Q: What does PBEsol give for tetragonal lanthanum ruthenium germanide LaRu₂Ge₂ [I4/mmm, #139]?
A: The unit cell volume (Z = 2) is 183.3 Å³.

Task: estimate the PBEsol result for Sr3CdC4N8 [R-3m].
Answer: volume of the conventional unit cell (hexagonal axes) 760.6 Å³, number of atoms in the cell 48 and volume per atom 15.85 Å³

Task: estimate the r2SCANh result for Ba3NbBi3O [Pnma].
Answer: volume of the conventional unit cell 1226 Å³ and number of atoms in the cell 32

Q: What does r²SCAN give for monoclinic ordered Mg₀.₅CdZn₀.₅SO [Pm, #6]?
A: The unit cell volume is 143.8 Å³ and the number of atoms in the cell is 8.

Task: estimate the r2SCAN+U result for trigonal magnesium vanadium oxide Mg₂VO₃ [P-3m1, #164].
Answer: unit cell volume 57.24 Å³ and number of formula units Z 1

Q: What does r2SCAN+U give for Ti2O3 [C2/m]?
A: The cell volume V (20 atoms) is 196.6 Å³.

Task: estimate the r2SCAN+rVV10 result for tetragonal barium ruthenium phosphide BaRuP [P4/nmm, #129].
Answer: unit cell volume (6 atoms) 161.5 Å³

Q: What does r²SCAN give for trigonal intermetallic Ba₂Ni₂Rh [P-3m1, #164]?
A: The cell volume V is 147.6 Å³ and the number of atoms in the cell is 5.

Task: estimate the LDA result for tetragonal calcium titanium oxide Ca₂TiO₄ [I4/mmm, #139].
Answer: cell volume (14 atoms) 166.1 Å³

Q: What does r²SCAN give for tetragonal PrSmO₂Cl₂ [P4mm, #99]?
A: The unit cell volume (Z = 1) is 110.9 Å³.

Q: What does HSE06 give for orthorhombic ordered Co₂HfSi₁.₅Ge₀.₅ [Amm2, #38]?
A: The cell volume is 264.8 Å³, the number of atoms in the cell is 20 and the volume per atom is 13.24 Å³.

Q: What does vdW-DF give for rhombohedral potassium acid fluoride (KHF₂) [R-3m, #166]?
A: The unit cell volume (hexagonal axes, 12 atoms) is 216.5 Å³.

Task: estimate the r2SCAN+rVV10 result for orthorhombic intermetallic Cs₂LiBi [Cmcm, #63].
Answer: unit cell volume 712.2 Å³, number of formula units Z 4 and volume per atom 44.51 Å³

Q: What does r²SCAN give for trigonal ruthenium ditelluride (RuTe₂) [P-31m, #162]?
A: The cell volume V (Z = 3) is 211.6 Å³.

Q: What does PBEsol give for monoclinic Y₆Si₂PTe₃ [C2/m, #12]?
A: The unit-cell volume (Z = 2) is 619.9 Å³.

Q: What does r²SCAN give for orthorhombic manganese iron boride MnFe₂B₄ [Immm, #71]?
A: The conventional cell volume (14 atoms) is 110.9 Å³ and the volume per atom is 7.920 Å³.